Crystal & Symmetry & Method & Result \\
\hline
Sc2HfIr3 & P2/m & SG4 & cell volume V (Z = 1) 99.31 Å³; volume per atom 16.55 Å³ \\
Ru2RhAl4 & R-3m & HSE06 & cell volume V (hexagonal axes) 304.4 Å³; number of formula units Z 3 \\
Ag$_5$IO$_6$ & R-3c & r²SCAN & cell volume V (hexagonal axes, 72 atoms) 981.4 Å³; volume per atom 13.63 Å³ \\
PbSi$_7$ & R3m & PBEsol & cell volume V (hexagonal axes) 527.0 Å³; number of atoms in the cell 24 \\
Cs$_4$PdAu$_4$ & I4/mmm & PBE & cell volume V (Z = 2) 705.6 Å³ \\
B2 GaNi & - & PET-MAD-S 1.6 (machine-learned potential) & cell volume V 23.85 Å³; number of formula units Z 1 \\
Ag$_2$PbMnCl$_6$ & R-3 & r²SCAN & cell volume V (hexagonal axes, Z = 3) 780.9 Å³; volume per atom 26.03 Å³ \\
ZnHfO$_3$ & R3c & PBEsol & cell volume V (hexagonal axes, Z = 6) 345.1 Å³ \\
RhAu$_3$ & Pm-3m & PET-OMAD-S (machine-learned potential) & cell volume V 63.93 Å³; number of atoms in the cell 4 \\
SrMnP$_2$ & Amm2 & r²SCAN & cell volume V 689.3 Å³; number of atoms in the cell 32 \\
InGa2BSb4 & R3m & HSE06 & cell volume V (hexagonal axes, 24 atoms) 660.9 Å³ \\
GaHf7Ge15AsO48 & P1 & r²SCAN & cell volume V (Z = 1) 987.1 Å³ \\